With r2SCAN, we obtain for Ca2MgAg3Sn4 (P-4m2) a C11 of 69.2 GPa, a C12 of 56.4 GPa, a C13 of 40.0 GPa, a C33 of 113 GPa, a C44 of 23.8 GPa and a C66 of 27.7 GPa.